MACE-MPA-0 (machine-learned potential) gives Ir2CoNi (C2/m) a lowest Γ-point phonon frequency excluding acoustic modes (imaginary reported as negative) of 105.8 cm^-1.